Within PBEsol+SOC, A15 Nb3Pt in Pm-3n is found to have a superconducting Tc for a Coulomb pseudopotential of 0.10 of 17 K and a superconducting Tc for a Coulomb pseudopotential of 0.16 of 13 K.

Within PBEsol, Ti3P-type Ta3Si is found to have a superconducting Tc for a Coulomb pseudopotential of 0.10 of 0.30 K and a superconducting Tc for a Coulomb pseudopotential of 0.16 of 0.00 K.

Within r2SCAN, V3Co in Pm-3n is found to have a superconducting Tc for a Coulomb pseudopotential of 0.10 of 0.00 K and a superconducting Tc for a Coulomb pseudopotential of 0.16 of 0.00 K.

Within r2SCAN, Ca2Rh2Al in Immm is found to have a superconducting Tc for a Coulomb pseudopotential of 0.10 of 0.00 K and a superconducting Tc for a Coulomb pseudopotential of 0.16 of 0.00 K.